First-principles data

Crystal, Symmetry, Functional, Mean atomic volume [A^3/atom]
ThY intermetallic, Pm-3m, GGA-PBEsol, 31